First-principles data

Within BEEF-vdW, tetragonal C4CoNaO4 (I-4m2, no. 119) is found to have a hole effective mass mh* harmonically averaged over directions of 3.251 m₀.
Within r2SCAN+U, tetragonal CuF6MgPd (P4_2nm, no. 102) is found to have a ΔE_hull of 33 meV/atom and a ρ of 4.74 g/cm3.
NaReH2Cl8 (P-1) was studied in r2SCAN+rVV10 shifted to the HSE06 gap, where its theoretical optical absorption onset relative to Eg equals 0.00 eV, its absorption threshold for vertical transitions at α = 10 μm⁻¹ equals 0.92 eV, its direct optical absorption coefficient α at λ = 589 nm equals 0.92 per μm and its maximum theoretical PV efficiency for a 0.5-micrometer-thick absorber (direct absorption only) equals 21.3 %.
rhombohedral InO3Sb (R-3, no. 148) was studied in r2SCAN+rVV10, where its ΔE_hull equals 59 meV/atom, its cohesive energy per atom equals 4.42 eV atom⁻¹, its ρ equals 5.68 g/cm3 and its E_form (SOC) equals -1.614 eV atom⁻¹.
monoclinic Al2InP2Sb (Cm, no. 8) was studied in DFT (LDA), where its lowest zone-centre optic mode frequency (negative when imaginary) equals 66.39 cm⁻¹.
Within DFT-PBEsol, β-BaHfO8P2 (biaxial ε∥ = +0.75%, (0001) plane) is found to have a theoretical Eg of 4.34 eV.
Within r2SCAN+rVV10, the (1-10) surface of C7H5LaO7S (P-1) (ending in 2 H (out of 3 H) over H (out of 3 H) and CHO2, from the bulk band edges) is found to have a surface ionization potential (IP) of 6.07 eV.
tetragonal ScYZn6 (P4/mmm, no. 123) was studied in DFT-r2SCAN, where its average Bader charge of Y equals 1.48 e, its average Bader charge of Sc equals 1.41 e and its average Bader charge of Zn equals -0.48 e.
Within DFT-r2SCAN, trigonal CoCu3Ga6 (P3m1, no. 156) is found to have a theoretical Eg of 0.00 eV.
tetragonal Ge2PdSrZn (I-4m2, no. 119) was studied in DFT-r2SCAN, where its D(EF) equals 0.31 per eV per atom.
monoclinic Ba2In2Rh (C2/m, no. 12) was studied in DFT-r2SCAN, where its G-modulus equals 12.5 GPa, its Young modulus equals 33.2 GPa, its transverse contraction ratio equals 0.33, its ρ equals 6.23 g/cm3, its hydrostatic bulk modulus equals 30.6 GPa and its universal anisotropy factor AU equals 1.2.
Within r2SCAN+rVV10 with HSE06 band edges, F-43m CdS(110) on P4mm BaTiO3(100) is found to have an Ev(CdS) - Ev(BaTiO3) of 1.56 eV and an Ec(CdS) - Ec(BaTiO3) of 0.39 eV.
Within r2SCAN+U, MgBeTe2 (I-42d) is found to have a ρ of 4.32 g/cm3 and a signed distance to the hull of all other phases (positive above) of 39 meV/atom.
tetragonal Cl2IK7O2 (I4/mmm, no. 139) was studied in r2SCAN+rVV10, where its effective mass of holes in the a–b plane equals 1.3 m₀.
tetragonal Ga4La2PtRh3 (P-4m2, no. 115) was studied in DFT-r2SCAN, where its optical reflectivity R at 450 nm equals 54 %, its optical reflectivity R at 550 nm equals 54 %, its optical reflectivity R at 633 nm equals 48 % and its optical reflectivity R at 650 nm equals 49 %.
Within r2SCAN+rVV10, LaOS(201) on an InAs(110) substrate is found to have a work of separation (WoS) of 0.74 J m-2, a minimum distance across the interface d_min of 2.14 Å and an interface dipole (ID) of -1.03 eV.
tetragonal BiCu2O2Se2Y (P4mm, no. 99) was studied in r2SCAN shifted to the HSE06 gap, where its refractive index n (λ → ∞) equals 2.95, its electronic dielectric constant equals 8.72, its n(589 nm) equals 3.27, its double refraction at long wavelengths equals 0.090, its Δn at 589 nm equals 0.034 and its absorption threshold for vertical transitions at α = 1 μm⁻¹ equals 1.45 eV.
Within r2SCAN with HSE06 band edges, the point defect O_i in aragonite-type lead carbonate is found to have an unpaired electron count at charge +2 of 0.00, an unpaired electron count at charge +1 of 1, an unpaired electron count at charge 0 of 0.00 and an unpaired electron count at charge -2 of 0.00.
Within r2SCAN+rVV10, SiAsTe3 (R-3) is found to have an average volume per atom of 29.7 Å³ per atom.
MoAl3 (C2/m) was studied in DFT-r2SCAN, where its vib. free energy (50 K) equals 50 meV/atom, its vib. free energy (100 K) equals 49 meV/atom, its vib. free energy (200 K) equals 40 meV/atom, its vib. free energy (298 K) equals 22 meV/atom, its vib. free energy (600 K) equals -73 meV/atom and its vib. free energy (1000 K) equals -257 meV/atom.
Within r2SCAN+U, orthorhombic Cu2MgO12Ta2Ti2 (Pnnn, no. 48) is found to have a theoretical smallest direct band-gap energy Eg,dir of 2.05 eV.
Within DFT-PBEsol, the point defect In_Mg in rhombohedral Ag2MgSc4Zn (R-3m, no. 166) (1-in-4 replacement) is found to have a substitution energy of -1.05 eV.
monoclinic CaGe3Se4 (Pm, no. 6) was studied in DFT-r2SCAN, where its average Bader volume of Ca equals 13.9 Å3, its average Bader volume of Ge equals 20.2 Å3 and its average Bader volume of Se equals 30.9 Å3.
The (001) surface of orthorhombic Ruddlesden–Popper La4310 (Cmce, no. 64) (top layer a half-occupied layer of O, then O) was studied in DFT-r2SCAN, where its E_surf equals 1.29 J m-2.